r2SCAN gives a (021)-oriented MgPd$_2$PtO$_6$ surface in Cmmm, orthorhombic (outermost layer 2 O, subsurface O) an electron work function of 5.93 eV.

r2SCAN gives Ba$_2$AgAu$_3$Zn$_4$ in P-4m2, tetragonal a N(E$_F$) with SOC of 0.41 per eV per atom.

r2SCAN predicts that PdAuSb in I4mm, tetragonal has a worst-axis resistivity scaling figure of merit ρ$_0$ × λ of 12.6 ×10⁻¹⁶ Ω m².

HSE06 predicts that In$_3$Ga$_2$As$_2$Sb$_3$ in Cm, monoclinic (lattice parameters set to In$_3$Al$_2$As$_2$Sb$_3$ values) has a calculated band gap of 0.17 eV.

r2SCAN predicts that Ni$_2$RhS$_4$ in Imma, orthorhombic (remark: metallic, and in good metals electrons carry most of the heat) has a B/G of 1.99, a longitudinal speed of sound of 5.47 km/s, a v$_t$ of 3.00 km/s, a Debye-averaged speed of sound of 3.34 km/s, a Debye temperature θ$_D$ of 399 K and a minimum lattice contribution to the thermal conductivity of 1.0 W/m-K.

r2SCAN+rVV10 predicts that Cu$_6$As$_4$S$_9$ in P1, triclinic has a shear modulus μ of 30 GPa and a Young modulus of 79 GPa.

PBEsol gives MgSiF6 in Fm-3m a bulk modulus of 88 GPa.

r2SCAN+rVV10 predicts that Ga$_2$Te$_5$ in Cc, monoclinic has an effective hole mass along a direction tilted 8° from the normal to the b–c plane of 0.23 m_0, a hole effective mass at 8 degrees from the crystallographic c direction of 0.61 m_0 and a hole eff. mass (b direction) of 3.4 m_0.

r2SCAN with HSE06 band edges predicts that N on O's site in Li2O in Pnma (in the growth that favours it most) has an energy of defect formation with the Fermi level at the gap centre of 0.36 eV.

r2SCAN+U predicts that Cs$_3$Tl$_2$NpF$_9$ in P-3m1, trigonal has a first-neighbor distance r(Np–F) of 2.16 Å, a first-neighbor distance r(Tl–F) of 2.54 Å and a first-neighbor distance r(Cs–F) of 3.03 Å.

r2SCAN+rVV10 gives BiTaO$_4$ in I4$_1$/amd, tetragonal a maximum M$_2$ (longitudinal acoustic mode) of 1.95 10⁻¹⁵ s³/kg, a max. Brillouin FOM (n⁷p²/ρv) of 79.0 10⁻⁹ m² s/kg, a pressure derivative of the average refractive index (dn/dP) of 1.47 10⁻³ per GPa and a maximum stress-optic coefficient of 27.89 per TPa.

r2SCAN gives CaSbO$_2$At in Cmcm, orthorhombic a Sb quadrupolar coupling constant C$_Q$ (absolute value) of 303 MHz, a maximum antimony nuclear quadrupole resonance (NQR) frequency of 90.3 MHz, an O-site V$_{zz}$ of 5.38 ×10²¹ V/m², an electric field gradient asymmetry η at the oxygen nucleus of 0.90, an O quadrupolar coupling constant C$_Q$ (absolute value) of 3.33 MHz and a maximum oxygen nuclear quadrupole resonance (NQR) frequency of 0.895 MHz.